DFT results

| Crystal | Symmetry | Method | Result |
|---|---|---|---|
| ZnGeN₂ | R3̄m, #166 | PBE+D3(BJ) | conventional cell volume (hexagonal axes) 116.5 Å³; number of formula units Z 3 |
| ordered RuGe₀.₅Si₀.₅ | P2₁, #4 | MACE-MPA-0 (machine-learned potential) | unit cell volume (8 atoms) 111.6 Å³; volume per atom 13.95 Å³ |
| GaLiS₂ | R3̄m, #166 | PET-OMat-S (machine-learned potential) | unit cell volume (hexagonal axes) 201.5 Å³; number of atoms in the cell 12 |
| AlInNi₂Pt₂Ti₂ | P4̄m2, #115 | DFT (PBEsol) | unit-cell volume 115.6 Å³; number of formula units Z 1 |
| Cd₇ZnS₂Se₂Te₄ | Pm, #6 | PET-OMat-S (machine-learned potential) | cell volume V 498.5 Å³; number of formula units Z 1 |
| Al₂La₆As₇ | R3̄, #148 | DFT (PBE) | unit cell volume (hexagonal axes, 45 atoms) 1251 Å³ |
| In₃AlCu₄La₃ | R3m, #160 | PET-OMat-S (machine-learned potential) | unit cell volume (hexagonal axes, Z = 3) 750.3 Å³; volume per atom 22.74 Å³ |
| Hg₄CsP₂As | P4/mmm, #123 | SG4 | volume of the unit cell 208.1 Å³; number of atoms in the cell 8 |